{"formula": "BaSrMgWO6", "sg": "F-43m", "xc": "r²SCAN, harmonic, at constant volume", "CV(298 K) from r2SCAN harmonic phonons [J/(mol K)]": 197}
{"formula": "HfTaWB₂", "sg": "No. 127", "xc": "r²SCAN, harmonic, at constant volume", "CV(298 K) from r2SCAN harmonic phonons [J/(mol K)]": 100.0}
{"formula": "Cd₃Sb₂O₈", "sg": "No. 88", "xc": "r²SCAN, harmonic, at constant volume", "CV(298 K) from r2SCAN harmonic phonons [J/(mol K)]": 255}
{"formula": "PmAu5", "sg": "F-43m", "xc": "r²SCAN, harmonic, at constant volume", "CV(298 K) from r2SCAN harmonic phonons [J/(mol K)]": 147.0}
{"formula": "Co₄NiBe₃GeSi", "sg": "No. 160", "xc": "r²SCAN, harmonic, at constant volume", "CV(298 K) from r2SCAN harmonic phonons [J/(mol K)]": 206}
{"formula": "MgSn₂O₅", "sg": "No. 63", "xc": "r²SCAN, harmonic, at constant volume", "CV(298 K) from r2SCAN harmonic phonons [J/(mol K)]": 149.6}
{"formula": "PrHfF₇", "sg": "No. 4", "xc": "r²SCAN, harmonic, at constant volume", "CV(298 K) from r2SCAN harmonic phonons [J/(mol K)]": 193.5}
{"formula": "YMgIn", "sg": "No. 189", "xc": "r²SCAN, harmonic, at constant volume", "CV(298 K) from r2SCAN harmonic phonons [J/(mol K)]": 71.4}
{"formula": "Sr₆CdHf(BO₃)₆", "sg": "No. 148", "case": "element: Sr", "xc": "r²SCAN, harmonic, at constant volume", "CV(298 K) from r2SCAN harmonic phonons [J/(mol K)]": 547}
{"formula": "ordered SrSe₀.₅S₀.₅", "sg": "No. 166", "xc": "r²SCAN+rVV10, harmonic, at constant volume", "CV(298 K) from r2SCAN harmonic phonons [J/(mol K)]": 47.8}
{"formula": "CaPtGe₂Te₆", "sg": "No. 166", "xc": "r²SCAN+rVV10, harmonic, at constant volume", "CV(298 K) from r2SCAN harmonic phonons [J/(mol K)]": 243}
{"formula": "Cs₂RbBi₂Ta₃O₁₂", "sg": "No. 11", "xc": "r²SCAN+rVV10, harmonic, at constant volume", "CV(298 K) from r2SCAN harmonic phonons [J/(mol K)]": 404}